crystal & space group & method & formation enthalpy [eV/atom] \\
\hline
rhombohedral Cs2Au3S2F & R-3m, no. 166 & DFT (PBE) & -0.92 \\